With DFT (r2SCAN), we obtain for a-B15Co19Fe56W10 (remark: a learned potential made the glass) a harmonic heat capacity at 500 K of 0.379 J/(g K) and a harmonic heat capacity at 600 K of 0.385 J/(g K).
With r2SCAN+rVV10, we obtain for amorphous Ge34Te45Se21 (remark: a learned potential made the glass) a volumetric mass density of 5.12 g/cc.
Calculations on Zr2RhPd (space group Amm2) with DFT (r2SCAN) yield an elastic constant C44 of 15.5 GPa, an elastic constant C55 of 50.4 GPa and an elastic constant C66 of 67.5 GPa.
Calculations on chalcopyrite-type LiPN2 with diffusion Monte Carlo on cohesion (with LDA's fixed nodes, against r2SCAN+rVV10) yield a ΔE_coh (DMC − DFT) of -0.07 eV per atom.